* RuSi in F-43m: DFT-LDA unit cell volume 143.9 Å³, number of atoms in the cell 8, volume per atom 17.99 Å³
* monoclinic O₈Ti₃Zr in No. 6: SevenNet-0 (machine-learned potential) unit cell volume 218.9 Å³, number of formula units Z 1